Calculated properties

SrBiO3 (P21/c) | the RPA on the bulk modulus (on r²SCAN's orbitals) | random phase approximation (RPA) bulk modulus B: 121.9 GPa